Simulation summary

Q: What does r2SCAN+rVV10 give for BaCuAs (I41md)?
A: The mean Bader charge (Ba) is 1.28 e, the mean Bader charge (Cu) is -0.07 e and the mean Bader charge (As) is -1.21 e.

Q: What does r2SCAN give for KTiS2 (R-3m)?
A: The interband ε2 (3 eV) is 3.1 and the interband ε2 (5 eV) is 7.5.